Simulation summary

| Compound | Symmetry | Case | Functional | Remark | Result |
|---|---|---|---|---|---|
| BiRhO3 | Cmcm, No. 63 | - | r2SCAN shifted to the HSE06 gap | - | refractive index n (λ → ∞) 2.90; optical dielectric constant 8.40; refractive index at a wavelength of 589 nm 3.26; Δn (long-wavelength limit) 0.198; birefringence at 589 nm 0.293; E_onset (direct absorption, α = 1/μm) 2.32 eV |
| SrNiO3 | P6_3mc, No. 186 | - | SCAN0 | - | calculated band gap Eg 4.1 eV |
| FeNiRh | Imm2, No. 44 | - | r²SCAN | - | plasma energy 5.30 eV; rms band velocity at the Fermi level 4.44 ×10⁵ m/s; product of resistivity and mean free path 11.5 ×10⁻¹⁶ Ω m²; minimum plasma energy ħω_p 5.19 eV; largest principal value of ωp 5.43 eV; resistivity × MFP along the best axis 10.2 ×10⁻¹⁶ Ω m² |
| CuAlSi2As4 | P-42c, No. 112 | (110) face | r²SCAN | may be polar | specific surface energy 0.8 J m⁻² |
| Ba7Pd(BO3)6 | R-3, No. 148 | absolute temperature 300 K | r²SCAN | - | a-axis phonon thermal conductivity κph 1.3 W m-1 K-1; lattice thermal conductivity κl in the b direction 1.3 W m-1 K-1; c-axis lattice thermal conductivity 1.5 W m-1 K-1 |
| CaMg4Au2 | P42/mnm | - | r²SCAN | - | mean atomic volume 22 A^3/atom |
| BaZrSe2S | P4/mmm, No. 123 | - | r2SCAN+rVV10 | - | CBM effective mass 0.25 mₑ |
| Cu2HgO4 | I4_1/a, No. 88 | O vacancy, host decomposition products as atomic reservoirs | r2SCAN with HSE06 band edges | further charges may be stable | defect formation energy ΔHD,q (q = +2, EF = EV) -0.17 eV; defect formation energy ΔHD,q (q = +1, EF = EV) 0.34 eV; defect formation energy ΔHD,q (q = 0, EF = EV) 1.79 eV |
| Ta4WMn5 | P4/mmm, No. 123 | - | r²SCAN | - | real permittivity ε′ at 633 nm 20; ε″(633 nm) 38 |
| ordered Sn0.25Si0.75 | Imm2, No. 44 | uniaxial [001] strain of +1.6% | r²SCAN | - | calculated minimum direct energy gap 0.374 eV |
| MgRhGe | I4/mmm, No. 139 | - | r²SCAN | - | minimum Rh–Ge interatomic distance 2.54 Å; minimum Mg–Rh interatomic distance 2.74 Å |
| CuPdSbS3 | P212121 | Sb vacancy | r2SCAN with HSE06 band edges | further charges may be stable | no. of unpaired e⁻ (charge +1) 0.00; no. of unpaired e⁻ (charge -2) 1; no. of unpaired e⁻ (charge -3) 0.00 |
| Rb2GeB4O9 | P2_1, No. 4 | - | HSE06 | - | calculated band gap Eg 6.0 eV |
| Pd2Al | Pnma, No. 62 | (001) face, 15.6 Å thin film | PET-OMAD-S (machine-learned potential) | - | specific surface energy 1.8 J m⁻² |
| Y4Si7 | C2/m | - | r²SCAN | - | second-order elastic constant C11 123 GPa; second-order elastic constant C12 52.0 GPa; second-order elastic constant C13 65.9 GPa; second-order elastic constant C22 113 GPa; second-order elastic constant C23 74.2 GPa; second-order elastic constant C33 125 GPa |
| VRh7 | P-6m2, No. 187 | - | r2SCAN+rVV10 | - | calculated band gap Eg 0.0 eV |
| Bi2O2S | Pnnm, No. 58 | - | LDA | doubtful | lowest zone-center optical phonon frequency (negative if imaginary) 16.18 cm^-1 |
| SrZnAsF | P4/nmm, No. 129 | C-for-As substitution | HSE06 | further charges may be stable | trap level Et − Ev (0/-1) 0.40 eV; trap depth Ec − Et (0/-1) 1.10 eV |
| C15H10N2S | P-1, No. 2 | - | HSE06 | - | calculated smallest valence-to-conduction band separation at the same k-point 3.52 eV; calculated Eg (with SOC) 3.39 eV |
| MnV2Te4 | C2/m | - | r²SCAN | - | mean Mn Bader volume 13.6 Å^3; mean V Bader volume 12.3 Å^3; mean Te Bader volume 34.6 Å^3 |
| trigonal BaSb2O6(10-11) with a tetragonal CuAl2(211) overlayer | - | - | r2SCAN+rVV10 | this method failed a lab check: work of separation | work of interfacial separation 1.99 J m⁻² |
| PdAuGe2 | P-3m1, No. 164 | - | r²SCAN | - | L* 88; CIELAB a* -3; b* value 5; chroma (C*ab) 6 |
| Pd7AuSb2 | I4/mmm, No. 139 | - | r²SCAN | - | L* 80; CIELAB a* 0.00; b* value 5; chroma (C*ab) 5 |
| Pb2LaBiO6 | C2/m | - | SevenNet-0 (machine-learned potential) | without LO-TO splitting | maximum zone-center phonon frequency (no LO-TO splitting) 590 cm^-1 |